Computed values

With PET-OMat-S (machine-learned potential), we obtain for Ta2Ir5Mn [Amm2, orthorhombic] a cell volume V (Z = 2) of 238.4 Å³ and a volume per atom of 14.90 Å³.

With PBEsol, we obtain for Ga4PAs2Sb [R3m] a volume of the unit cell (hexagonal axes) of 562.4 Å³ and a number of formula units Z of 3.

With MACE-MPA-0 (machine-learned potential), we obtain for Cd2ZnTe3 [Cmc21, orthorhombic] a unit-cell volume (24 atoms) of 823.4 Å³.

With r2SCAN+rVV10, we obtain for Cd2HgSe3 [Cm] a volume of the conventional unit cell (Z = 2) of 343.1 Å³ and a volume per atom of 28.59 Å³.